Computed values

[r²SCAN+rVV10] KLiBeF4 in P63: formation energy per atom = -3.35 eV/atom
[r2SCAN] CsCu2NiF9 in Cmmm, no. 65: formation energy per atom = -2.08 eV/atom
[r2SCAN] NaW4O8 in I4/m: formation energy per atom = -1.97 eV/atom
[PBEsol] Nb8MoC8 in P-31m, no. 162: formation energy per atom = -0.56 eV/atom
[r²SCAN+rVV10] RbPtTl4Te2 in P4/mmm: formation energy per atom = -0.38 eV/atom
[MACE-MPA-0 (machine-learned potential)] TiNbMo2 in Fm-3m, no. 225: formation energy per atom = -0.10 eV/atom
[PBEsol] Ag3Rh in Pm-3m, no. 221: formation energy per atom = 0.24 eV/atom
[PBEsol] NaMgCoH6 in F-43m, no. 216: formation energy per atom = -0.30 eV/atom
[r²SCAN+rVV10] ZrNI in I-4m2, no. 119: formation energy per atom = -1.60 eV/atom
[r²SCAN+rVV10] CaHgCl4 in P21/c: formation energy per atom = -1.79 eV/atom
[MACE-MPA-0 (machine-learned potential)] Sr2MgOsO6 in Fm-3m, no. 225: formation energy per atom = -2.38 eV/atom
[PBE] ordered Si0.25Ge0.75O2 in C2, no. 5: formation energy per atom = -1.89 eV/atom